Simulation summary

Calculations on AlNi (space group Cmmm) with DFT-HSE06 yield a unit cell volume (12 atoms) of 164.6 Å³ and a volume per atom of 13.72 Å³. Calculations on WCoCu (space group I4mm) with DFT-r2SCAN yield a unit cell volume of 74.77 Å³ and a number of formula units Z of 2. Calculations on MoN (molybdenum mononitride) (space group P6₃/mmc, no. 194) with DFT-PBEsol yield a unit cell volume of 78.48 Å³, a number of atoms in the cell of 8 and a volume per atom of 9.810 Å³. Calculations on Rb₆Cs₂TeSe₃ (space group Fmm2, no. 42) with DFT-HSE06 yield a unit cell volume of 2283 Å³, a number of formula units Z of 4 and a volume per atom of 47.56 Å³. With DFT-r2SCAN, we obtain for AlCoTa (space group Imma, no. 74) a unit cell volume (Z = 4) of 166.7 Å³. With DFT-PBEsol, we obtain for Pb₂Fe₂Sm (space group I4/mmm, no. 139) a unit cell volume of 216.7 Å³ and a number of atoms in the cell of 10. With DFT-PBEsol, we obtain for Pb5SSe3Te (space group I4mm) a unit cell volume of 580.7 Å³ and a number of formula units Z of 2. Calculations on Sn₂GeS₆ (space group C2/m, no. 12) with rev-vdW-DF2 yield a unit cell volume of 394.4 Å³ and a number of formula units Z of 2. Calculations on MoGeSi (space group I4mm, no. 107) with SevenNet-l3i5 (machine-learned potential) yield a unit cell volume (Z = 2) of 87.70 Å³ and a volume per atom of 14.62 Å³. Calculations on Sb₃Te₂ (space group P-3m1, no. 164) with DFT-PBEsol yield a unit cell volume (Z = 6) of 926.1 Å³ and a volume per atom of 30.87 Å³. With DFT (LDA), we obtain for In₂GaBAs₄ (space group P3m1, no. 156) a unit cell volume (8 atoms) of 179.7 Å³ and a volume per atom of 22.47 Å³. With r²SCAN+U+rVV10, we obtain for CoSb₂S₂O₄F₁₂ (space group P-1, no. 2) a unit cell volume (Z = 1) of 306.0 Å³. Calculations on Bi₃Ni (space group P2₁/m, no. 11) with r²SCAN+rVV10 yield a unit cell volume (Z = 2) of 209.2 Å³ and a volume per atom of 26.15 Å³. Calculations on cubic chromium nitride with DFT-r2SCAN (remark: not the ground state) yield a unit cell volume (8 atoms) of 73.50 Å³ and a volume per atom of 9.188 Å³. Calculations on GaEr₂Se (space group Cmcm, no. 63) with r²SCAN+rVV10 yield a unit cell volume of 361.0 Å³ and a number of atoms in the cell of 16. Calculations on In₂TeSe (space group R3m, no. 160) with DFT (LDA) yield a unit cell volume (hexagonal axes) of 372.9 Å³ and a number of formula units Z of 3. Calculations on SnCdAg₂S₄ (space group I-42m, no. 121) with DFT-r2SCAN yield a unit cell volume of 393.3 Å³ and a number of formula units Z of 2. With DFT-r2SCAN, we obtain for Be₂BaPAs (space group I4mm, no. 107) a unit cell volume of 189.6 Å³, a number of atoms in the cell of 10 and a volume per atom of 18.96 Å³. With PET-OMAD-S+D3(BJ) (machine-learned potential), we obtain for ordered Cs₀.₅K₁.₅Se₀.₅S₂.₅ (space group Cm, no. 8) a unit cell volume of 520.0 Å³, a number of atoms in the cell of 20 and a volume per atom of 26.00 Å³. Calculations on gamma-Ca₃P₂O₈ with revTPSS yield a unit cell volume (hexagonal axes, 39 atoms) of 449.4 Å³. Calculations on K3LuBr6 (space group P21/c) with r²SCAN+rVV10 yield a unit cell volume (20 atoms) of 678.2 Å³. Calculations on NbTa₅ (space group P2/m, no. 10) with DFT-r2SCAN yield a unit cell volume (6 atoms) of 108.5 Å³. With DFT-r2SCAN, we obtain for Li2TlCuF6 (space group R-3) a unit cell volume (hexagonal axes) of 421.2 Å³ and a number of atoms in the cell of 30. With DFT-r2SCAN, we obtain for α-MnMoO4-type chromium vanadate a unit cell volume of 564.1 Å³, a number of atoms in the cell of 48 and a volume per atom of 11.75 Å³. With DFT-HSE06, we obtain for pyrochlore V₂Dy₂O₇ a unit cell volume (Z = 8) of 990.0 Å³. Calculations on V₃GeN (space group Cmcm, no. 63) with PET-MAD-S 1.6 (machine-learned potential) yield a unit cell volume of 234.8 Å³ and a number of formula units Z of 4. With DFT-PBEsol, we obtain for Al₂GaInO₆ (space group R3, no. 146) a unit cell volume (hexagonal axes) of 294.7 Å³ and a number of formula units Z of 3. Calculations on Cu2ZnSiSeS3 (space group Cm) with DFT-r2SCAN yield a unit cell volume (16 atoms) of 298.2 Å³. Calculations on ordered ZrTe₀.₂₅S₀.₂₅Se₁.₅ (space group Pm, no. 6) with rev-vdW-DF2 yield a unit cell volume (12 atoms) of 312.8 Å³ and a volume per atom of 26.07 Å³. Calculations on C₈H₁₂Cu₂O₈P₂ (space group P2₁/c, no. 14) with r²SCAN+rVV10 yield a unit cell volume (Z = 2) of 586.9 Å³. Calculations on In₂Ba₃As₂P₂ (space group Cm, no. 8) with SOGGA yield a unit cell volume of 519.8 Å³ and a number of atoms in the cell of 18. Calculations on Al₅NiPdSr (space group Imm2, no. 44) with PET-OMat-S (machine-learned potential) yield a unit cell volume (Z = 2) of 295.1 Å³.